{"compound": "LuNaPoTe", "space_group": "R3m, No. 160", "system": "1/1 superlattice", "method": "r²SCAN+D3(BJ)-ATM+SOC", "formation energy from the elements [eV/atom]": -1.30}
{"compound": "Pt3Ni7", "space_group": "C2/m, No. 12", "method": "r2SCAN", "average Ni Bader charge [e]": 0.26, "average Pt Bader charge [e]": -0.61}
{"compound": "MnP4O12", "space_group": "C2/c", "method": "r²SCAN+U shifted to the HSE06 gap", "computed optical absorption onset relative to E_g [eV]": 0.15, "direct absorption edge (α = 10 μm⁻¹) [eV]": 3.78, "coefficient of direct absorption for 589 nm light [per μm]": 0.87, "limiting efficiency of a 0.5-micrometre-thick solar cell based on the direct absorption spectrum [%]": 14.3}
{"compound": "chalcopyrite SnBeN2", "method": "r2SCAN", "density-of-states mass of conduction electrons [m_e]": 0.21, "conduction band effective density of states N_c at 300 K [cm⁻³]": 2.5e+18, "gap to the next-higher conduction band [eV]": 1.31, "hole effective mass m_p* [m_e]": 0.81, "valence band DOS mass [m_e]": 1.9, "VB effective density of states at 300 K [cm⁻³]": 6.7e+19}
{"compound": "Sr2CuGaO3S", "space_group": "P4/nmm", "system": "Mg on Cu's site, in the growth that favours it most", "method": "r²SCAN with HSE06 band edges", "defect formation energy at the valence band maximum (q = +1) [eV]": 1.24, "defect formation energy at the valence band maximum (q = 0) [eV]": 3.28}
{"compound": "PdNiV2", "space_group": "P4/mmm, No. 123", "method": "r2SCAN", "worst-axis ρ_0λ [×10⁻¹⁶ Ω m²]": 9.94}
{"compound": "tetradymite-type Bi2Te2Se", "space_group": "R-3m, No. 166", "system": "uniaxial strain ε = -1.5% along [1-100]", "method": "LDA", "softest optical mode frequency at q = 0 (negative if unstable) [cm^-1]": 42.36}
{"compound": "Sn2MgNa2S6", "space_group": "C2/m, No. 12", "method": "r2SCAN", "electron effective mass along the a axis [m_e]": 0.49, "electron effective mass along the b axis [m_e]": 0.96, "effective mass of electrons along the ab-plane normal [m_e]": 1.2}
{"compound": "Nb2TiUO10", "space_group": "Fddd, No. 70", "method": "r2SCAN", "Fröhlich α (electrons)": 13.4, "⟨ħω_LO⟩ [meV]": 78}
{"compound": "BaSb2Se4", "space_group": "P2_1/c, No. 14", "system": "Sb antisite on the Ba site, Wyckoff site 4e at 0.34, 0.7, 0.9, growth conditions giving the lowest defect formation energy", "method": "r²SCAN+rVV10 with HSE06 band edges", "remark": "further charges may be stable", "formation energy with the Fermi level at midgap [eV]": 0.59}
{"compound": "Ba2MgB2O6", "space_group": "R-3m, No. 166", "system": "Li incorporated on the Mg sublattice, in the growth limit that most favours this defect", "method": "r²SCAN with HSE06 band edges", "remark": "further charges may be stable", "formation energy with the Fermi level at midgap [eV]": -0.75}
{"compound": "BrCl", "space_group": "Cmcm", "method": "r²SCAN+rVV10", "hole effective mass along the c axis [m_e]": 0.69, "hole effective mass along the a axis [m_e]": 4.2, "b-axis hole effective mass [m_e]": 8.9}
{"compound": "cubic In2O3", "system": "complex of an O vacancy and Ti incorporated on the In sublattice", "method": "r2SCAN", "(+3/+1) thermodynamic transition level above the valence band edge [eV]": 1.66}
{"compound": "Cs2SiIBr5", "space_group": "I4mm, No. 107", "method": "r²SCAN+rVV10", "energy above the hull (EAH) [meV atom⁻¹]": 36, "E_coh [eV/atom]": 3.01, "D_calc [g/cc]": 4.41, "E_form (SOC) [eV/atom]": -1.313}
{"compound": "SnRu2La2", "space_group": "C2/c, No. 15", "method": "r2SCAN", "plasma energy [eV]": 1.95, "√⟨v_F²⟩ [×10⁵ m/s]": 3.27, "electrical resistivity times electron MFP [×10⁻¹⁶ Ω m²]": 44.5, "smallest intraband plasma frequency [eV]": 1.46, "maximum Drude plasma frequency [eV]": 2.32, "resistivity × MFP along the best axis [×10⁻¹⁶ Ω m²]": 31.9}
{"compound": "HgCs2H2Br6", "space_group": "C2/m, No. 12", "method": "r²SCAN+rVV10", "Br 4p electron count per atom (filled states)": 5.5, "bromine 4p band centre (filled states only, valence band top at zero) [eV]": -1.92}